Computed values

compound	symmetry	case	method	phonon frequency at 50% of cumulative κ_lat (grain size 100 nm) [1/cm]	phonon frequency at 90% of cumulative κ_lat (grain size 100 nm) [1/cm]
molybdic oxide	No. 33	at 300 K	DFT (r2SCAN)	112	618